Formula; Symmetry; System; Functional; Remark; Result
Ag₂InSm; #139; -; LDA (VWN); -; "DOS within ~0.4 eV of EF 2.632 states/eV per atom; highest spin magnetic moment among all atomic sites 5.590 μB"
Ac₂At₂Ge; #166; -; r2SCAN+rVV10; -; "distance between the nearest actinium and germanium atoms 3.20 Å; distance between the nearest actinium and astatine atoms 3.51 Å"
Ti6Mn5In; Immm; -; r2SCAN meta-GGA; -; magnetic moment on the indium atom -0.05 μB
CuPdScZn; #216; -; r2SCAN meta-GGA; -; volume per atom 15 Å³ per atom
zircon-type O₄PTb; -; -; r2SCAN meta-GGA; -; bulk modulus K 154 GPa
Hf2SnPtSe8; P2/m; -2.4% uniaxial strain along [100]; vdW-DF-cx; -; DOS within ~0.4 eV of EF 0.257 states/eV per atom
Zr2CoAu; P4/mmm; -; r2SCAN meta-GGA; -; "distance between the nearest zirconium and cobalt atoms 2.79 Å; distance between the nearest zirconium and gold atoms 2.97 Å"
AuBi₄Rh; #15; -; r2SCAN+rVV10; -; main component Vzz of the EFG tensor at Rh -2.43 ×10²¹ V/m²
Co₂KSe₃; #11; -; r2SCAN meta-GGA; -; volume per atom 22 Å³ per atom
Ag₃Ba₂PdSb₄; #115; neutral Ag interstitial, calculated in a cell of 30 atoms; r2SCAN meta-GGA; -; largest host-atom relaxation distance 2.847 Å
Hf6RuAl2; P-62m; -; r2SCAN meta-GGA; metallic, and in good metals electrons carry most of the heat; "K/μ 1.99; speed of longitudinal sound waves 4.28 km/s; sound velocity vT (shear mode) 2.35 km/s; Debye velocity 2.62 km/s; Debye temperature 288 K; amorphous limit of the lattice thermal conductivity 0.68 W/m-K"
Co₃Ta₄; #191; -; r2SCAN meta-GGA; -; "lightness (L*) 82; CIE 1976 a* coordinate 0.00; b* coordinate in CIELAB colour space -2; CIELAB chroma 2"
Nb₃PbS₆; #193; -; r2SCAN+SOC; The undoped crystal's own electrons and holes change the coefficient by 10 μV/K or more up to 10²¹ per cm³ at 300 K, up to 10²¹ at 600 K and up to 10²¹ at 900 K, and the second set's often at heavier doping and lower temperature too. Those values hang on the overlap, and on giving electrons and holes the same relaxation time. r2SCAN can close a real gap. HSE06 gives these bands no gap; "electrical conductivity per relaxation time σ/τ of the undoped material at 300 K 93 ×10¹⁸ per Ω m s; electrical conductivity per relaxation time σ/τ of the undoped material at 600 K 90 ×10¹⁸ per Ω m s; electrical conductivity per relaxation time σ/τ of the undoped material at 900 K 87 ×10¹⁸ per Ω m s"
P₃PaSr₂; #12; -; r2SCAN+rVV10; -; "average Bader charge of Sr 1.43 e; average Bader charge of Pa 2.02 e; average Bader charge of P -1.63 e"
Gd3CuGeS7; P63; at 600 K; r2SCAN meta-GGA; -; "median mean free path of heat-carrying phonons 26 nm; median phonon group velocity (heat-carrying modes) 2.4 km/s; median relaxation time τ of the heat carriers 7.5 ps"
CuPdRhSn; #216; -; r2SCAN meta-GGA; -; density of states at the Fermi energy including spin-orbit interaction 0.58 per eV per atom